DFT results

Calculations on Ba3Cr2MoO9 (barium chromium molybdenum oxide) in P63/mmc, hexagonal with r²SCAN+U yield a ΔE_hull of 0.0 meV atom⁻¹ and a volumetric mass density of 6.37 g/cm3.

Calculations on Rb3Tm2PuS6 in C2/m with r²SCAN+rVV10 (remark: 4f levels left out) yield a ΔE_hull of 4 meV atom⁻¹, a volumetric mass density of 5.32 g/cm3 and a total magnetic moment without the 4f contribution of 5 μB per formula unit.

Calculations on C8H11BF4N6O2 in P-1, triclinic with r²SCAN+rVV10 yield a ΔE_hull of 88 meV atom⁻¹, a cohesive energy of 4.90 eV/atom and a volumetric mass density of 1.81 g/cm3.

Calculations on Cu3ZnW4O16 (copper zinc tungsten oxide) in P1, triclinic with r2SCAN meta-GGA yield a ΔE_hull of 7 meV atom⁻¹, a cohesive energy of 5.65 eV/atom, a volumetric mass density of 7.80 g/cm3, a formation energy with SOC of -1.868 eV/atom and a cohesive energy per atom with spin-orbit coupling (SOC) of 5.58 eV/atom.

Calculations on AgAu2F8 (silver gold fluoride) in P-1, triclinic with r²SCAN+rVV10 yield a ΔE_hull of 15 meV atom⁻¹, a cohesive energy of 2.86 eV/atom, a volumetric mass density of 6.92 g/cm3 and a formation energy with SOC of -1.260 eV/atom.

Calculations on KLiPa2S6 (potassium lithium protactinium sulfide) in R3, rhombohedral with r²SCAN+rVV10 yield a ΔE_hull of 73 meV atom⁻¹, a cohesive energy of 5.16 eV/atom, a volumetric mass density of 4.56 g/cm3 and a formation energy with SOC of -1.695 eV/atom.

Calculations on CoP4O11 (cobalt ultraphosphate) in P-1, triclinic with r²SCAN+U yield a ΔE_hull of 0.0 meV atom⁻¹ and a volumetric mass density of 2.99 g/cm3.

With r2SCAN meta-GGA, we obtain for Cs4BaV6O18 (cesium barium vanadium oxide) in R3c, rhombohedral a ΔE_hull of 0.0 meV atom⁻¹, a cohesive energy of 5.55 eV/atom and a volumetric mass density of 3.73 g/cm3.

Calculations on Ba2Cu2RhF12 (barium copper rhodium fluoride) in P-1, triclinic with r2SCAN meta-GGA yield a ΔE_hull of 0.0 meV atom⁻¹, a cohesive energy of 4.35 eV/atom and a volumetric mass density of 5.34 g/cm3.

With r2SCAN meta-GGA, we obtain for Tl3SrZn2F9 (thallium strontium zinc fluoride) in P-3m1, trigonal a ΔE_hull of 32 meV atom⁻¹, a cohesive energy of 3.89 eV/atom, a volumetric mass density of 6.91 g/cm3 and a formation energy with SOC of -2.596 eV/atom.

With r2SCAN meta-GGA, we obtain for Cs2TmLuO4 (cesium thulium lutetium oxide) in P-3m1, trigonal (remark: 4f levels left out) a ΔE_hull of 4 meV atom⁻¹ and a volumetric mass density of 7.90 g/cm3.

With r²SCAN+rVV10, we obtain for In6ICl5 in C2/m a ΔE_hull of 66 meV atom⁻¹, a cohesive energy of 2.85 eV/atom, a volumetric mass density of 4.49 g/cm3 and a formation energy with SOC of -0.854 eV/atom.